Calculated properties

HSE06 predicts that PbZn2SiN4 (space group Pmn2_1, no. 31) has an aa component of the lattice thermal conductivity tensor at 300 K (phonon Boltzmann equation, DFT-HSE06) of 32.60 W/m-K, a HSE06 phonon thermal conductivity in the b direction at 300 K from Boltzmann transport theory of 25.48 W/m-K, a c-axis lattice thermal conductivity at 300 K from the Boltzmann transport equation with HSE06 of 30.78 W/m-K, a phonon mean-free-path at a normalised accumulated thermal conductivity of 0.5 at 300 K (Peierls–Boltzmann equation, HSE06) of 513.5 nm, a κ_L,avg (300 K, isotopically pure, BTE, HSE06) of 30.28 W/m-K and a four-phonon scattering fraction for heat-carrying phonons at 300 K (BTE, HSE06) of 3.6 %.
HSE06 predicts that MgGe(PO4)2 (space group C2/m, no. 12) has an aa component of the lattice thermal conductivity tensor at 300 K (phonon Boltzmann equation, DFT-HSE06) of 6.99 W/m-K, a HSE06 phonon thermal conductivity in the b direction at 300 K from Boltzmann transport theory of 9.17 W/m-K, a c-axis lattice thermal conductivity at 300 K from the Boltzmann transport equation with HSE06 of 3.91 W/m-K, a phonon mean-free-path at a normalised accumulated thermal conductivity of 0.5 at 300 K (Peierls–Boltzmann equation, HSE06) of 20.1 nm, a κ_L,avg (300 K, isotopically pure, BTE, HSE06) of 6.78 W/m-K and a four-phonon scattering fraction for heat-carrying phonons at 300 K (BTE, HSE06) of 12.7 %.
HSE06 gives Bi4ZnO9 (space group P2/c, no. 13) an aa component of the lattice thermal conductivity tensor at 300 K (phonon Boltzmann equation, DFT-HSE06) of 1.56 W/m-K, a HSE06 phonon thermal conductivity in the b direction at 300 K from Boltzmann transport theory of 1.29 W/m-K, a c-axis lattice thermal conductivity at 300 K from the Boltzmann transport equation with HSE06 of 1.76 W/m-K, a phonon mean-free-path at a normalised accumulated thermal conductivity of 0.5 at 300 K (Peierls–Boltzmann equation, HSE06) of 9.3 nm, a κ_L,avg (300 K, isotopically pure, BTE, HSE06) of 1.53 W/m-K and a four-phonon scattering fraction for heat-carrying phonons at 300 K (BTE, HSE06) of 12.7 %.
HSE06 predicts that CuInSeS (space group I2_12_12_1, no. 24) has an aa component of the lattice thermal conductivity tensor at 300 K (phonon Boltzmann equation, DFT-HSE06) of 5.77 W/m-K, a HSE06 phonon thermal conductivity in the b direction at 300 K from Boltzmann transport theory of 5.46 W/m-K, a c-axis lattice thermal conductivity at 300 K from the Boltzmann transport equation with HSE06 of 5.54 W/m-K, a phonon mean-free-path at a normalised accumulated thermal conductivity of 0.5 at 300 K (Peierls–Boltzmann equation, HSE06) of 191.5 nm, a κ_L,avg (300 K, isotopically pure, BTE, HSE06) of 5.61 W/m-K and a four-phonon contribution to the total scattering rate of heat-carrying phonons at 300 K (HSE06) of 18 %.